Simulation summary

Q: What does r2SCAN meta-GGA give for Hf₂ZrCN₂ (Fmmm)?
A: The volume of the unit cell is 289.8 Å³, the number of formula units Z is 4 and the volume per atom is 12.08 Å³.

Task: estimate the r2SCAN meta-GGA result for Gd₂US₅ (Pnma).
Answer: cell volume V 702.1 Å³ and number of atoms in the cell 32

Q: What does r2SCAN meta-GGA give for ordered Ta₀.₅Nb₀.₅VNi (Amm2)?
A: The volume of the unit cell is 330.7 Å³ and the number of atoms in the cell is 24.

Task: estimate the r2SCAN meta-GGA result for LuMoO4(OH) (C2/c).
Answer: cell volume V 535.0 Å³, number of atoms in the cell 32 and volume per atom 16.72 Å³

Q: What does TPSS give for LiTiPdGa (F4̄3m)?
A: The cell volume V is 226.0 Å³ and the number of atoms in the cell is 16.

Task: estimate the SevenNet-l3i5 (machine-learned potential) result for AuAsS₄ (C2/c).
Answer: volume of the unit cell 619.2 Å³ and number of formula units Z 4

Task: estimate the CHGNet 0.3.0 (machine-learned potential) result for CoNiO₂ (P2/m) (remark: doubtful).
Answer: volume of the unit cell 38.44 Å³, number of atoms in the cell 4 and volume per atom 9.610 Å³

Task: estimate the PET-OMat-S (machine-learned potential) result for B1 lead sulfide.
Answer: cell volume V (Z = 4) 216.4 Å³

Q: What does PBE+D3(BJ) give for sodium trisulfide (Cmc2₁)?
A: The cell volume (Z = 4) is 407.0 Å³.

Q: What does DFT (PBEsol) give for cubic Laves phase CaPd₂?
A: The unit cell volume (24 atoms) is 440.2 Å³.

Task: estimate the r2SCAN meta-GGA result for MnSn₄Se₅ (I4).
Answer: volume of the conventional unit cell 533.2 Å³, number of formula units Z 2 and volume per atom 26.66 Å³

Q: What does PET-OMAD-S (machine-learned potential) give for YGaAlN₃ (Cm)?
A: The unit cell volume is 610.8 Å³ and the number of formula units Z is 8.

Q: What does r2SCAN meta-GGA give for Ti₄Ni₅Cu (P4/mmm)?
A: The unit cell volume (10 atoms) is 128.2 Å³ and the volume per atom is 12.82 Å³.

Task: estimate the r2SCAN meta-GGA result for Ag₇Al₇TcHF₃₂ (P1).
Answer: volume of the conventional unit cell (Z = 1) 603.8 Å³

Task: estimate the SevenNet-0 (machine-learned potential) result for sodium hexafluorobismuthate (Fm3̄m).
Answer: unit-cell volume 644.2 Å³, number of formula units Z 4 and volume per atom 20.13 Å³

Q: What does r2SCAN meta-GGA give for epsilon-tetramanganese nitride?
A: The conventional cell volume is 62.70 Å³ and the number of formula units Z is 1.